Calculated properties

compound  space group  method  remark  total magnetic moment [μB per formula unit]
tetragonal Mn₃Fe₃PtCo  P4mm  PBEsol  doubtful; another spin order may be lower  5.55
TlF-II  -  r²SCAN  -  0.00
tetragonal Ir₃Co₂  I4/mmm  optB88-vdW  another spin order may be lower  1.71
SrTi(AsO4)2  C2/m  HSE06  -  0.00
orthorhombic TaNiP₂  Pnma  r²SCAN  -  0.00
Ca2MnS3  C2/m  TASK  -  0.00
tetragonal NdY₂O₄Cl  P4/mmm  PBEsol+SOC  another spin order may be lower  2.87
monoclinic Y₃ScAl₄O₁₂  Pm  r²SCAN  -  0.00
tetragonal Ge₂SbTe₂  I4/mmm  r²SCAN  -  0.00
rhombohedral CsRbO  R-3m  rev-vdW-DF2  -  0.00
Sc6Co2Pt  Immm  r²SCAN  -  0.00
trigonal Tl₂Fe₃O₃(SO₄)₂  P321  r²SCAN  -  4.00
orthorhombic Dy₂Ni₂Sn  Immm  r²SCAN  4f moments left out  0.00
tetragonal CsNaTe  P4/nmm  rev-vdW-DF2  -  0.00
In19As14Te7  P31m  r²SCAN  -  0.00
orthorhombic ZnAs₂O₃Cl₂  P2₁2₁2₁  r²SCAN+D4  -  0.00